Calculated properties

pyrochlore Sb2Mn2O7
functional: DFT-PBEsol
remark: not the ground state
total spin moment per formula unit: 6.00 μB

tetragonal CuZn2AlO4 [I-42m]
functional: DFT-r2SCAN
total spin moment per formula unit: 0.00 μB

NpPt [Cmcm]
functional: DFT-r2SCAN
total spin moment per formula unit: 0.00 μB

cubic TlAuTe [P213]
functional: DFT-PBEsol
total spin moment per formula unit: 0.00 μB

tetragonal Mo5Ge3 [I4/mcm]
functional: DFT-r2SCAN
total spin moment per formula unit: 0.00 μB

tetragonal Ba4(Se2)(HF2)2F4 [I4/mmm]
functional: r2SCAN+rVV10
total spin moment per formula unit: 0.00 μB

tetragonal NbVCrCo [I4/mmm]
functional: r2SCAN+rVV10
remark: doubtful; another spin order may be lower
total spin moment per formula unit: 1.17 μB

NaSr3Zr4(AsO4)8 [P1]
functional: r2SCANh
remark: the magnetic order is undecided
total spin moment per formula unit: 1.00 μB

trigonal AlSiO3 [P-31m]
functional: r2SCAN0
total spin moment per formula unit: 0.00 μB

hexagonal Zr8Al4C11 [P63/mmc]
functional: DFT-r2SCAN
total spin moment per formula unit: 0.00 μB

orthorhombic RbMnZrF7 [Cmcm]
functional: r2SCAN+U
total spin moment per formula unit: 0.00 μB

monoclinic Zr2FeSi2 [C2/m]
functional: DFT-r2SCAN
total spin moment per formula unit: 0.00 μB

CoAlB [Pnma]
functional: DFT-r2SCAN
total spin moment per formula unit: 0.00 μB

Cs4IrO4 [C2/m]
functional: DFT-r2SCAN
total spin moment per formula unit: 0.00 μB

rhombohedral Sc3Mg7N2 [R-3m]
functional: DFT-r2SCAN
total spin moment per formula unit: 0.00 μB

Ca2FeCuO4 [Cmmm]
functional: DFT-r2SCAN
remark: another spin order may be lower
total spin moment per formula unit: 3.18 μB

trigonal Be3WMo2N6 [P3m1]
functional: DFT-r2SCAN
total spin moment per formula unit: 0.00 μB

cubic InPO3 [P-43m]
functional: DFT-PBE
total spin moment per formula unit: 0.00 μB

rhombohedral iron monoaluminide (FeAl) [R-3m]
functional: DFT-PBE
total spin moment per formula unit: 0.70 μB

orthorhombic cobalt antimony sulfide (CoSbS) [Pca21]
functional: r2SCAN+rVV10
total spin moment per formula unit: 0.00 μB

cubic Zr2CuHg [Fm-3m]
functional: DFT-r2SCAN
total spin moment per formula unit: 1.06 μB

orthorhombic V3Mn4Ga [Pmmm]
functional: DFT-PBEsol
total spin moment per formula unit: 1.75 μB

triclinic ScMoO4 [P-1]
functional: DFT-r2SCAN
total spin moment per formula unit: 0.00 μB

hexagonal copper(I) thiocyanate (CuSCN) [P63mc]
functional: DFT-r2SCAN
total spin moment per formula unit: 0.00 μB

monoclinic Li3NiCoMnO6 [C2]
functional: DFT-PBEsol
remark: in its own antiferromagnetic order
total spin moment per formula unit: 0.00 μB

orthorhombic MnFe5PtNi [Amm2]
functional: WC
remark: another spin order may be lower
total spin moment per formula unit: 17.19 μB

rhombohedral GdGa3O6 [R3]
functional: DFT-r2SCAN
remark: another spin order may be lower
total spin moment per formula unit: 7.0 μB

hexagonal FeIr [P-6m2]
functional: DFT-r2SCAN
total spin moment per formula unit: 0.00 μB

tetragonal KInTe2 [I4/mcm]
functional: r2SCAN+rVV10
total spin moment per formula unit: 0.00 μB

Cu14ZnIn [P4/mmm]
functional: DFT-r2SCAN
total spin moment per formula unit: 0.00 μB

Sr2CaMn6O9 [Immm]
functional: r2SCAN+U
total spin moment per formula unit: 0.00 μB

Y8C3OSe4 [R-3m]
functional: DFT-r2SCAN
total spin moment per formula unit: 0.00 μB